Computed values

V6Mo5Pt (space group Immm) by r²SCAN -> interband ε2 (3 eV) 25, interband ε2 (5 eV) 12